First-principles data

r2SCAN+U gives Ba$_{2}$CaCuMn$_{2}$F$_{14}$ in C2/c a hole effective mass along [010] of 5.5 m₀. GFN1-xTB (tight binding) predicts that Ga3AlP4 in P-4m2 (+1.5% biaxial strain in the (001) plane, other dimensions held) has a strain-induced change in total energy of 4.695 meV/atom and an avg. in-plane stress (+ = tension) of 2.178 GPa.